DFT results

Nb6WGa (space group Pm-3)
functional: r2SCAN
formation energy relative to the convex hull: 9 meV per atom
cohesion energy: 6.32 eV/atom
DOS at the Fermi level: 0.66 per eV per atom
band value of the electronic specific heat coefficient: 12.56 mJ/(mol K²)
mass per unit volume: 9.66 g/cm3
energy of formation including the spin-orbit interaction: -0.144 eV/atom

UMnRbTe5 (space group Pmma)
functional: r2SCAN+rVV10
formation energy relative to the convex hull: 46 meV per atom
cohesion energy: 3.65 eV/atom
DOS at the Fermi level: 0.39 per eV per atom
band value of the electronic specific heat coefficient: 7.28 mJ/(mol K²)
mass per unit volume: 6.51 g/cm3
energy of formation including the spin-orbit interaction: -0.801 eV/atom

tetragonal Th$_5$GaSe$_4$ (space group I4/m, tetragonal)
functional: r2SCAN+rVV10
formation energy relative to the convex hull: 5 meV per atom
cohesion energy: 6.09 eV/atom
DOS at the Fermi level: 0.59 per eV per atom
band value of the electronic specific heat coefficient: 13.9 mJ/(mol K²)
mass per unit volume: 9.66 g/cm3
energy of formation including the spin-orbit interaction: -1.524 eV/atom

orthorhombic Sn$_7$Ag$_2$Ba$_3$ (space group Cmmm, orthorhombic)
functional: r2SCAN
formation energy relative to the convex hull: 86 meV per atom
cohesion energy: 3.34 eV/atom
DOS at the Fermi level: 0.43 per eV per atom
band value of the electronic specific heat coefficient: 12.1 mJ/(mol K²)
mass per unit volume: 6.67 g/cm3
energy of formation including the spin-orbit interaction: -0.451 eV/atom

tetragonal CuTi$_2$ZrN (space group P4/mmm, tetragonal)
functional: r2SCAN
formation energy relative to the convex hull: 91 meV per atom
cohesion energy: 5.60 eV/atom
DOS at the Fermi level: 0.50 per eV per atom
band value of the electronic specific heat coefficient: 5.90 mJ/(mol K²)
mass per unit volume: 5.99 g/cm3

tetragonal ScY$_4$Se$_5$ (space group I4/m, tetragonal)
functional: r2SCAN
formation energy relative to the convex hull: 19 meV per atom
cohesion energy: 5.27 eV/atom
DOS at the Fermi level: 0.51 per eV per atom
band value of the electronic specific heat coefficient: 12.1 mJ/(mol K²)
mass per unit volume: 5.69 g/cm3

tetragonal Pt$_2$Rh$_9$Ru (space group P4/mmm, tetragonal)
functional: r2SCAN
formation energy relative to the convex hull: 7 meV per atom
cohesion energy: 5.57 eV/atom
DOS at the Fermi level: 1.25 per eV per atom
band value of the electronic specific heat coefficient: 35.4 mJ/(mol K²)
mass per unit volume: 14.06 g/cm3
energy of formation including the spin-orbit interaction: -0.019 eV/atom

ScTiAu4Al2 (space group P4/mmm)
functional: r2SCAN
formation energy relative to the convex hull: 41 meV per atom
cohesion energy: 4.31 eV/atom
DOS at the Fermi level: 0.31 per eV per atom
band value of the electronic specific heat coefficient: 5.76 mJ/(mol K²)
mass per unit volume: 11.41 g/cm3
energy of formation including the spin-orbit interaction: -0.633 eV/atom

monoclinic Sn$_3$IrLa$_3$ (space group C2/m, monoclinic)
functional: r2SCAN
formation energy relative to the convex hull: 27 meV per atom
cohesion energy: 4.98 eV/atom
DOS at the Fermi level: 0.62 per eV per atom
band value of the electronic specific heat coefficient: 10.15 mJ/(mol K²)
mass per unit volume: 7.98 g/cm3
energy of formation including the spin-orbit interaction: -0.878 eV/atom

monoclinic Sn$_3$Rh$_2$La$_2$ (space group C2/m, monoclinic)
functional: r2SCAN
formation energy relative to the convex hull: 105 meV per atom
cohesion energy: 4.85 eV/atom
DOS at the Fermi level: 0.62 per eV per atom
band value of the electronic specific heat coefficient: 10.29 mJ/(mol K²)
mass per unit volume: 8.48 g/cm3
energy of formation including the spin-orbit interaction: -0.778 eV/atom

K2Cu3CdF12 (space group R-3m)
functional: r2SCAN
formation energy relative to the convex hull: 12 meV per atom
cohesion energy: 3.58 eV/atom
DOS at the Fermi level: 0.22 per eV per atom
band value of the electronic specific heat coefficient: 9.2 mJ/(mol K²)
mass per unit volume: 3.89 g/cm3

monoclinic Pt$_3$NiB$_2$ (space group C2/m, monoclinic)
functional: r2SCAN
formation energy relative to the convex hull: 11 meV per atom
cohesion energy: 5.96 eV/atom
DOS at the Fermi level: 0.28 per eV per atom
band value of the electronic specific heat coefficient: 4.02 mJ/(mol K²)
mass per unit volume: 15.24 g/cm3
energy of formation including the spin-orbit interaction: -0.258 eV/atom